Calculated properties

PET-OMat-S (machine-learned potential) gives tetragonal TaRhRu2 [P4/mmm] a unit cell volume (4 atoms) of 59.07 Å³ and a volume per atom of 14.77 Å³.

PBEsol gives Cs2Rb2NCl [Pm] a unit cell volume (Z = 2) of 439.7 Å³.

r²SCAN+U+rVV10 gives Fe2O3 [C2/m] a unit cell volume of 219.8 Å³, a number of atoms in the cell of 20 and a volume per atom of 10.99 Å³.

r2SCAN predicts that cubic NaPb3 [Pm-3m] has a unit cell volume of 117.2 Å³ and a number of formula units Z of 1.

PET-OMAD-S (machine-learned potential) gives tetragonal HgSnBi2 [I-42d] a unit cell volume of 602.1 Å³ and a number of formula units Z of 4.

PET-OMAD-S (machine-learned potential) gives tetragonal La2IrO5 [I4/m] a unit cell volume of 472.9 Å³ and a number of atoms in the cell of 32.

r²SCAN+rVV10 predicts that orthorhombic NpBr3F [Ima2] has a unit cell volume (20 atoms) of 559.4 Å³ and a volume per atom of 27.97 Å³.

PET-OMAD-S (machine-learned potential) gives triclinic Ag4Cd2Si2SeSTe6 [P1] a unit cell volume of 458.4 Å³ and a number of formula units Z of 1.